Computed values

Formula; Space group; System; Functional; Remark; Result
LiTlHPO3; C2; Cl on O's site, site 4c at 0.15 0.56 0.59, in equilibrium with the phases into which the crystal would decompose; r2SCAN+rVV10 with HSE06 band edges; -; formation energy (EF = Eg/2) 1.92 eV
orthorhombic Hf₇As₂P₂; Imm2, no. 44; -; r2SCAN; -; density of states at the Fermi energy including spin-orbit interaction 0.50 per eV per atom
orthorhombic Ga₂AlBP₄; Amm2, no. 38; -; PBEsol; -; calculated band gap 0.78 eV
MoTeS/CdI₂ heterobilayer; -; -; r2SCAN+rVV10; -; "interface binding energy 12.83 meV/Å²; interlayer distance d 3.576 Å; interfacial dipole step ΔV 0.124 eV"
(112̄0)-oriented trigonal CdHg₂ZnS₄ surface; P3m1, no. 156; 8.1 Å film; HSEsol; -; calculated minimum direct band gap 2.191 eV
Be4CdTe5; I-4m2; +1.6% uniaxial strain along [001]; r2SCAN; -; lowest zone-center optical phonon frequency (negative if imaginary) 40.99 cm^-1
cubic Ag₃NbS₄; P4̄3m, no. 215; Agᵢ defect; DD-RSH-CAM; further charges may be stable; "trap level Et − Ev (0/+) 2.46 eV; trap depth Ec − Et (0/+) 0.93 eV"
tetragonal Sc₄ZrAl₅; P4/mmm, no. 123; -; r2SCAN; -; "ħω_p (intraband, unscreened) 2.93 eV; smallest eigenvalue of the unscreened plasma frequency tensor 2.23 eV; lowest bulk plasmon energy 14.91 eV; localized surface plasmon resonance quality factor −ε1/ε2 at 633 nm 0.03; αs (opaque sample) 43 %; fraction of daylight transmitted by a 10-nm-thick film 18 %"
triclinic Na₃V(SO₄)₃; P1̄, no. 2; -; HSE06; -; largest magnitude of the magnetisation integrated over one V-centred atomic sphere 1.56 μB
orthorhombic Ba₃Zn₃Si₂; Cmcm, no. 63; -; r2SCAN; -; "reflectance (λ = 450 nm) 38 %; reflectance (λ = 550 nm) 43 %; reflectance (λ = 633 nm) 46 %; reflectance (λ = 650 nm) 47 %"
InGa7O12; P-1; at 300 K; r2SCAN; -; "cubic anharmonic force as a percentage of the harmonic force at classical thermal displacements 15; percentage contribution of four-phonon processes to the scattering of heat-carrying phonons 4"
HgGaI; P3m1; -; HSE06; -; calculated band-gap energy (incl. SOC) 0.00 eV